Simulation summary

Compound	Space group	Method	Volume [Å³ per atom]
K₂BaSrAs₂	R3m, no. 160	r2SCAN+rVV10	37.2